Formula  Symmetry  Case  Method  Theoretical band-gap energy [eV]
Ta2VCo2Mo  C2/m  -  HSE06  0.00
ScWMoO6  P-31c  -  r²SCAN+U  2.18
SrCaY4O8  Amm2  -  MS-PBEl  3.56
NbV3O8  Cm  -  HSE06  2.22
Hf2Ti2SnS10  C2/m  +2.4% biaxial strain in the (100) plane, other dimensions held  rev-vdW-DF2  0.38
HgAs2  P-3m1  -  GW (G0W0 from HSE06)  0.79
monoclinic TiBr4  -  -  HSE06  3.76
Cr2Nb8Mo4O7  P4/mmm  -  HSE06  0.00